{"formula": "ordered MoVS1.5Se2.5", "sg": "P3m1", "xc": "PBEsol+DMFT", "long-time d-shell moment in the paramagnet (maximum over sites) [μB]": 0.544, "highest instantaneous on-site magnetic moment of the d electrons [μB]": 1.860}
{"formula": "W2Cr2CN3", "sg": "P-6m2", "case": "B substituting for C, 1 in 4", "xc": "PBEsol+DMFT", "long-time d-shell moment in the paramagnet (maximum over sites) [μB]": 0.297, "highest instantaneous on-site magnetic moment of the d electrons [μB]": 1.931}
{"formula": "BaMnGa2Ge", "sg": "P4/mmm", "case": "-1.2% biaxial strain in the (100) plane", "xc": "PBEsol+DMFT", "long-time d-shell moment in the paramagnet (maximum over sites) [μB]": 0.318, "highest instantaneous on-site magnetic moment of the d electrons [μB]": 1.970, "QP mass enhancement": 1.249}
{"formula": "RuRh3", "sg": "P63/mmc", "xc": "PBEsol+DMFT", "long-time d-shell moment in the paramagnet (maximum over sites) [μB]": 0.224, "highest instantaneous on-site magnetic moment of the d electrons [μB]": 1.637, "QP mass enhancement": 1.233}
{"formula": "Pd5Ag4", "sg": "I4/m", "xc": "PBEsol+DMFT", "long-time d-shell moment in the paramagnet (maximum over sites) [μB]": 0.066, "highest instantaneous on-site magnetic moment of the d electrons [μB]": 0.669, "QP mass enhancement": 1.098}
{"formula": "SmFeGe", "sg": "P4/nmm", "xc": "PBEsol+DMFT", "long-time d-shell moment in the paramagnet (maximum over sites) [μB]": 0.495, "highest instantaneous on-site magnetic moment of the d electrons [μB]": 1.827, "QP mass enhancement": 1.413}
{"formula": "VMn2Al5", "sg": "I4/mmm", "case": "(1 0 0) surface, 5.7 Å film", "xc": "PBEsol+DMFT", "long-time d-shell moment in the paramagnet (maximum over sites) [μB]": 3.059, "highest instantaneous on-site magnetic moment of the d electrons [μB]": 3.294}
{"formula": "NiO", "sg": "Fm-3m", "case": "C substituting for O, 1 in 16", "xc": "PBEsol+DMFT", "remark": "not the ground state", "long-time d-shell moment in the paramagnet (maximum over sites) [μB]": 1.885, "highest instantaneous on-site magnetic moment of the d electrons [μB]": 1.914}